Calculations on monoclinic Al2Zn2Ti2Hf in Cm (ordering with Cm symmetry, 50% of pairs unlike) with SevenNet-0 (machine-learned potential) yield an energy per atom referenced to the Cmmm atomic arrangement of -0.112 meV per atom.

Calculations on monoclinic Zn3Mg3Ni4Sr2 in P2/m with HSE (remark: doubtful: it includes the strain energy of another functional's geometry) yield an energy per atom referenced to the Cmmm atomic arrangement of -12.44 meV per atom.